r²SCAN+D4 gives TaNbSe2Cl2 (P3m1) a volume of 21.1 Å³ per atom.
BLYP gives magnesium metagermanate ilmenite (pressurized to 4 GPa) a hole mass (harmonic mean over directions) of 1.964 m_e.